Computed values

Q: What does rVV10 give for Hf2SnS3Te3 (P3m1)?
A: The unit cell volume is 246.0 Å³, the number of formula units Z is 1 and the volume per atom is 27.33 Å³.

Task: estimate the r2SCAN+rVV10 result for hexagonal CdS.
Answer: unit cell volume 100.2 Å³ and number of formula units Z 2

Q: What does DFT-r2SCAN give for YPtGa5 (P4/mmm)?
A: The unit cell volume (7 atoms) is 128.9 Å³.

Task: estimate the PW91 result for RhNi2Ag (P3m1).
Answer: unit cell volume 54.52 Å³ and number of formula units Z 1

Task: estimate the PET-OMat-S (machine-learned potential) result for Sc2SnSeS3 (Cm).
Answer: unit cell volume 346.7 Å³, number of formula units Z 2 and volume per atom 24.77 Å³

Q: What does rSCAN give for BaMgBiH (P4/nmm)?
A: The unit cell volume (8 atoms) is 213.8 Å³.

Task: estimate the DFT-r2SCAN result for BaCu3NbO5 (P-1).
Answer: unit cell volume (10 atoms) 139.2 Å³

Task: estimate the DFT-HSE06 result for V4Ir6AlIn (I4/mmm).
Answer: unit cell volume 336.0 Å³, number of formula units Z 2 and volume per atom 14.00 Å³